DFT-r2SCAN predicts that N_i diffusion in bulk 2H-tungsten disulphide (q = 0, unpaired electrons: 1) (remark: this method missed its lab check) has a barrier height for (0 0 1) in-plane migration of 2.63 eV.
DFT-r2SCAN predicts that vacancy-mediated W diffusion on the Zr sublattice in rock-salt zirconium mononitride (remark: The lowest form has the vacancy as far from the guest as the definition allows, so they may repel, and be kept together only by the definition) has a migration barrier in all three dimensions of 3.88 eV and a highest saddle-point energy for solute jumps of 3.88 eV.
DFT-r2SCAN gives Mg migration by the interstitial mechanism in GaN (space group P63mc) (wurtzite, charge +2) a migration barrier in all three dimensions of 2.07 eV.
RPA+ on r2SCAN's orbitals gives Co_i diffusion in bulk 2H-molybdenum disulphide (q = +1, unpaired electrons: 2) (remark: this method missed its lab check) a barrier height for (0 0 1) in-plane migration of 0.46 eV.
HSE06 on a learned potential's paths predicts that Ba diffusion via vacancies in Ba2HfO4 (space group #55) (ion charge: 2, path: the easiest) has a migration energy barrier of 0.42 eV.
HSE06 on a learned potential's paths predicts that La diffusion via vacancies in C-type lanthana (ion charge: 3, path: the easiest) has a migration energy barrier of 2.15 eV.
CCSD(T) embedded in RPA+ gives Fe_i diffusion in wurtzite zinc(II) oxide (q = +3, unpaired electrons: 5) (remark: In r2SCAN a form with the displaced host atom further from the guest, or the host further rearranged, lies up to 0.3 eV below the lowest compact form; this method missed its lab check) a barrier height for (0 0 1) in-plane migration of 1.30 eV.
DFT-HSE06 predicts that W_i diffusion in 3C-silicon carbide (q = +1, unpaired electrons: 1) has a migration barrier in all three dimensions of 1.63 eV.
r2SCAN on a learned potential's paths predicts that Ca diffusion via vacancies in Ca3Pd3Ge (space group #63) (path: the easiest) has a migration energy barrier of 0.56 eV.
DFT-HSE06 predicts that Fe_i diffusion in β-silicon nitride (q = 0, unpaired electrons: 2) has an energy barrier for migration along [0 0 1] of 0.40 eV.
RPA+ on r2SCAN's orbitals predicts that vacancy-mediated Al diffusion on the Ca sublattice in fluorite-type calcium fluoride (q = -1) (remark: this method missed its lab check) has a migration energy for three-dimensional diffusion of 1.67 eV.
RPA+ on r2SCAN's orbitals predicts that Zr_i diffusion in zinc-blende ZnSe (q = +2, unpaired electrons: 2) (remark: The search reached its limit of time before it had tried every likely hop, so a lower path is likelier than usual; If the spin changes on the way, to 0 unpaired electrons, the barrier in r2SCAN could be as low as 0.74 eV; If the spin changes on the way, to 0 unpaired electrons, the barrier in HSE06 could be as low as 0.90 eV; this method missed its lab check) has a migration energy for three-dimensional diffusion of 1.44 eV.
r2SCAN on a learned potential's paths predicts that Co_i diffusion in B20 cobalt monosilicide (space group #198) (path: the easiest) has a migration energy barrier of 1.29 eV.
RPA+ on HSE06's orbitals gives Mn migration by the interstitial mechanism in SiGe (ordered zinc-blende, charge +1, unpaired electrons: 4) a migration energy for three-dimensional diffusion of 0.56 eV.
DFT-r2SCAN predicts that Mg_i diffusion in zinc-blende aluminum arsenide (q = +2) has a migration energy for three-dimensional diffusion of 1.07 eV.
CCSD(T) embedded in RPA+ predicts that Ca diffusion via vacancies in rock-salt calcium sulphide (q = -2) (remark: not checked against measurements) has a migration barrier for the shortest hop (4.03 Å) of 1.98 eV.
r2SCAN+rVV10 on a learned potential's paths gives Te migration by the interstitial mechanism in Hf2Te3 (space group R-3) (path: the easiest) a migration energy barrier of 0.58 eV.
DFT-HSE06 gives Ni_i diffusion in zinc-blende indium(III) phosphide (q = 0) a migration energy for three-dimensional diffusion of 0.80 eV.
DFT-HSE06 predicts that W_i diffusion in zinc-blende gallium(III) arsenide (q = +2, unpaired electrons: 2) (remark: The search reached its limit of time before it had tried every likely hop, so a lower path is likelier than usual; If the spin changes on the way, to 4 unpaired electrons, the barrier in r2SCAN could be as low as 1.17 eV; If the spin changes on the way, to 4 unpaired electrons, the barrier in HSE06 could be as low as 1.24 eV) has a migration barrier in all three dimensions of 1.50 eV.
HSE06 on a learned potential's paths predicts that Zn diffusion via vacancies in ordered Cd0.5Zn0.5Se (space group #160) (ion charge: 2, path: the easiest) has a migration energy barrier of 1.07 eV.
DFT-HSE06 gives Ni_i diffusion in α-quartz germania (q = +2, unpaired electrons: 2) an energy barrier for migration along [0 0 1] of 0.15 eV.
DFT-HSE06 predicts that Ti_i diffusion in zinc-blende ZnS (q = +2, unpaired electrons: 2) has a migration barrier in all three dimensions of 1.22 eV.
RPA+ on r2SCAN's orbitals gives K_i diffusion in ordered zinc-blende In0.5Ga0.5As (q = +1) a migration energy for three-dimensional diffusion of 1.01 eV.
DFT-r2SCAN predicts that O_i diffusion in hexagonal boron nitride (q = 0) (remark: this method missed its lab check) has a barrier height for (0 0 1) in-plane migration of 0.59 eV.